First-principles data

## orthorhombic CoPO$_{4}$ (C222$_{1}$, #20)
r²SCAN+U results
unit cell volume: 344.9 Å³
number of atoms in the cell: 24

## Zn5S3SeTe (Imm2)
MACE-MPA-0 (machine-learned potential) results
unit cell volume: 452.3 Å³
number of atoms in the cell: 20

## rhombohedral Sb$_{2}$Te$_{3}$ (R$\bar{3}$m, #166)
optB88-vdW results
unit cell volume (hexagonal axes): 502.9 Å³
number of formula units Z: 3

## tetragonal HgCd$_{2}$SeTe$_{2}$ (I$\bar{4}$m2, #119)
PET-OMAD-S (machine-learned potential) results
unit cell volume: 386.9 Å³
number of formula units Z: 2

## hexagonal Au$_{3}$W (P6$_{3}$/mmc, #194)
PET-OMat-S (machine-learned potential) results
unit cell volume (8 atoms): 139.4 Å³

## tetragonal ZrHf$_{3}$Ba$_{4}$O$_{12}$ (P4/mmm, #123)
AM05 results
unit cell volume (20 atoms): 287.9 Å³

## rhombohedral Zn$_{3}$MgC$_{4}$N$_{8}$ (R$\bar{3}$m, #166)
PET-MAD-S 1.6 (machine-learned potential) results
unit cell volume (hexagonal axes): 510.1 Å³
number of formula units Z: 3

## rhombohedral MgO$_{2}$ (R$\bar{3}$m, #166)
PBEsol results
unit cell volume (hexagonal axes): 89.87 Å³
number of atoms in the cell: 9

## tetragonal AlIn$_{2}$Hf (I$\bar{4}$m2, #119)
PBEsol results
unit cell volume (8 atoms): 160.3 Å³

## hexagonal Zn$_{5}$La (P6/mmm, #191)
PBEsol results
unit cell volume: 104.4 Å³
number of formula units Z: 1

## Cu3AlTe4 (I-42m)
BEEF-vdW results
unit cell volume: 441.6 Å³
number of formula units Z: 2

## monoclinic CrCuLiF$_{6}$ (C2, #5)
r²SCAN+U results
unit cell volume (18 atoms): 188.6 Å³